MgCu5 in C2/m was studied in r2SCAN, where its unscreened plasma energy of free electrons equals 8.12 eV, its least unscreened plasma energy over polarisations equals 7.72 eV, its lowest plasmon equals 10.43 eV, its plasmonic quality −ε1/ε2 at 633 nm equals 2.9, its sunlight absorbed by an opaque piece equals 19 % and its daylight through a 10 nm film equals 48 %. MgBiSbF12 in P1 (-1.5% biaxial strain in the (001) plane) was studied in PET-OMat-S+D3(BJ) (machine-learned potential), where its lowest optical phonon at the zone centre (negative if imaginary) equals 67.07 cm⁻¹.